Simulation summary

With MACE-MPA-0 (machine-learned potential), we obtain for Ti4MgO8 [R-3m, #166] a volume of the conventional unit cell (hexagonal axes) of 452.7 Å³ and a number of atoms in the cell of 39.
Calculations on WNb2ThO10 [Cmm2, #35] with r2SCAN+rVV10 yield a volume of the conventional unit cell (Z = 2) of 390.9 Å³.
Calculations on In2AuSb2 [P-3m1, #164] with SevenNet-l3i5 (machine-learned potential) yield a volume of the conventional unit cell (Z = 2) of 256.4 Å³.
Calculations on Zr5Ge4 [P21/c, #14] with r²SCAN yield a volume of the conventional unit cell (18 atoms) of 347.8 Å³.